Calculated properties

Within DFT-r2SCAN, Mn2FeNi9 (P4/mmm) is found to have a total magnetic moment of 16.4 μB per formula unit.
LiTlAgInS4 (I-4) was studied in r2SCAN+rVV10, where its total magnetic moment equals 0.00 μB per formula unit.